DFT results

crystal & symmetry & case & functional & remark & net magnetic moment μ [μB/atom] \\
\hline
AgMg2InS4 & Cmmm & - & HSE06 hybrid DFT & - & 0.00 \\
monoclinic Li₆Y(BO₃)₃ & P2₁/c, No. 14 & - & r2SCAN meta-GGA & - & 0.00 \\
orthorhombic KOsCl₂F₆ & Pmmn, No. 59 & - & r2SCAN+rVV10 & - & 0.00 \\
Sr2CoTeO6 & P21/c & - & r2SCAN+U & - & 0.00 \\
Fr2AgAmCl6 & Fm-3m & - & r2SCAN+rVV10 & - & 0.00 \\
CaIrIn2 & Pnma & - & r2SCAN meta-GGA & - & 0.00 \\
orthorhombic BaHgS₂ & Pmc2₁, No. 26 & - & r2SCAN meta-GGA & - & 0.00 \\
tetragonal Y₄BiTe₃ & I4/mmm, No. 139 & - & r2SCAN+rVV10 & - & 0.00 \\
rhombohedral VFe₁₁Si₄ & R3̄m, No. 166 & - & r2SCAN meta-GGA & - & 0.00 \\
tetragonal Nb₃AuZn & I4mm, No. 107 & - & r2SCAN meta-GGA & - & 0.00 \\
tetragonal Na₄VS₄ & I4̄2m, No. 121 & - & r2SCAN+rVV10 & - & 0.00 \\
Eu2MgTaO6 & P21/c & - & r2SCAN meta-GGA & - & 1.30 \\
trigonal SrAlOsO₆ & P312, No. 149 & - & r2SCAN meta-GGA & - & 0.00 \\
rhombohedral Ag₂CoSn₃Se₈ & R3̄m, No. 166 & - & r2SCAN meta-GGA & - & 0.07 \\
Rb2UPuO6 & Fm-3m & - & r2SCAN meta-GGA & - & 0.40 \\
InGeTe3 & R-3 & - & r2SCAN+rVV10 & - & 0.00 \\
trigonal CoCu₂ & P3̄m1, No. 164 & - & DFT-LDA & - & 0.45 \\
monoclinic HgRuBr₂F₄ & C2/m, No. 12 & - & r2SCAN+rVV10 & - & 0.00 \\
orthorhombic MnSn₂TaO₈ & Cmmm, No. 65 & - & HSE12 & - & 0.33 \\
triclinic MnWO₄ & P1̄, No. 2 & lattice parameters set to CuWO₄ values & r2SCAN meta-GGA & doubtful: two programs disagree under PBEsol & 0.83 \\
Be2CON2 & P63mc & - & r2SCAN+rVV10 & - & 0.00 \\
cubic Fr₂TlCeF₆ & Fm3̄m, No. 225 & - & r2SCAN+U & - & 0.10 \\
orthorhombic Mo₂Ir₃Co₃ & Amm2, No. 38 & - & DFT (PBEsol) & - & 0.20 \\
monoclinic Mn₃Sb(PO₄)₄ & Cm, No. 8 & - & r2SCAN+U & - & 0.00 \\